compound & space group & theory & width of the clear window above the lowest plasmon [eV] & width of the hyperbolic range of photon energy [eV] & chroma C* & lightness L* & redness a* & yellowness b* \\
\hline
CaScO2 & Fd-3m & r²SCAN & 3.11 & 0.00 & 55 & 89 & -9 & 54 \\
Ba$_4$CaSb$_3$O$_{12}$ & Im-3m & r²SCAN & 3.07 & 0.00 & 5 & 37 & -1 & -5 \\